First-principles data

HSE06+D3 gives Heusler Pd2TiSn [Fm-3m] a unit-cell volume of 250.1 Å³, a number of formula units Z of 4 and a volume per atom of 15.63 Å³.